Calculated properties

Within HSE06, β-digallium triselenide is found to have a unit cell volume of 509.8 Å³, a number of atoms in the cell of 20 and a volume per atom of 25.49 Å³.

Within SCAN, ZrTaMo$_{2}$ [Fm$\bar{3}$m, no. 225] is found to have a unit cell volume of 276.7 Å³ and a number of atoms in the cell of 16.